DFT results

crystal & symmetry & case & method & remark & result \\
\hline
amorphous Al65Si35 oxynitride with 37% N & - & - & r²SCAN+rVV10 & a learned potential made the glass & vibrational entropy at 300 K 1.48 k_B per atom; zero-point energy 98.3 meV/atom \\
rhombohedral W$_{2}$RuCo$_{3}$ & R-3m & lattice parameters set to Nb$_{2}$RuCo$_{3}$ values & PBEsol+DMFT & - & electronic heat capacity coefficient γ 32.238 mJ/(mol K²) \\
tetragonal Y$_{3}$MgIr$_{2}$ & P4/mmm & - & r²SCAN & - & energy above hull 97 meV/atom; cohesive energy 5.36 eV/atom; states at Fermi level 0.48 per eV per atom; unenhanced Sommerfeld coefficient 6.78 mJ/(mol K²); density 8.30 g/cm³; formation energy with spin-orbit coupling -0.627 eV/atom \\
tetragonal Ni$_{3}$RhAl$_{4}$ & P4/mmm & - & r²SCAN & - & energy above hull 12 meV/atom; cohesive energy 5.01 eV/atom; states at Fermi level 0.33 per eV per atom; unenhanced Sommerfeld coefficient 6.24 mJ/(mol K²); density 6.62 g/cm³ \\
amorphous zinc indium gallium oxide (In/(Zn+In+Ga) = 0.33, Ga/(Zn+In+Ga) = 0.24) & - & - & r²SCAN+rVV10 & a learned potential made the glass & vibrational entropy at 300 K 2.67 k_B per atom; zero-point energy 61.6 meV/atom \\
(010)-oriented orthorhombic TiCoNi$_{2}$Al$_{2}$ surface & Cmmm & 12.4 Å slab & PBEsol+DMFT & - & electronic heat capacity coefficient γ 9.006 mJ/(mol K²) \\
hexagonal CaNi$_{2}$Zn$_{9}$ & P6/mmm & - & r²SCAN & - & energy above hull 129 meV/atom; cohesive energy 2.19 eV/atom; states at Fermi level 0.40 per eV per atom; unenhanced Sommerfeld coefficient 11.3 mJ/(mol K²); density 6.86 g/cm³ \\
orthorhombic Ba$_{6}$Ag$_{5}$ & Immm & - & r²SCAN & - & energy above hull 38 meV/atom; cohesive energy 2.62 eV/atom; states at Fermi level 0.94 per eV per atom; unenhanced Sommerfeld coefficient 24.3 mJ/(mol K²); density 5.56 g/cm³ \\
Cs2MnF4 & I4/mmm & - & r²SCAN+U & - & vibrational entropy (50 K) 34.3 J/(mol K); vibrational entropy (100 K) 92.4 J/(mol K); vibrational entropy (200 K) 184.1 J/(mol K); vibrational entropy (298 K) 247.1 J/(mol K); vibrational entropy (600 K) 364.7 J/(mol K); vibrational entropy (1000 K) 452.9 J/(mol K) \\
tetragonal Fe$_{2}$AuAl & I4/mmm & - & r²SCAN & - & energy above hull 54 meV/atom; cohesive energy 4.26 eV/atom; states at Fermi level 0.37 per eV per atom; unenhanced Sommerfeld coefficient 3.52 mJ/(mol K²); density 10.08 g/cm³; formation energy with spin-orbit coupling -0.194 eV/atom \\
orthorhombic BaErCuSe$_{3}$ & Cmcm & - & r²SCAN+rVV10 & - & isochoric heat capacity (50 K) 64.2 J/(mol K); isochoric heat capacity (100 K) 114.6 J/(mol K); isochoric heat capacity (200 K) 139.2 J/(mol K); isochoric heat capacity (298 K) 144.6 J/(mol K); isochoric heat capacity (600 K) 148.2 J/(mol K); isochoric heat capacity (1000 K) 149.4 J/(mol K) \\
hexagonal LaNi$_{3}$In$_{2}$ & P-62m & - & r²SCAN & - & energy above hull 39 meV/atom; cohesive energy 4.12 eV/atom; states at Fermi level 0.82 per eV per atom; unenhanced Sommerfeld coefficient 11.58 mJ/(mol K²); density 8.36 g/cm³ \\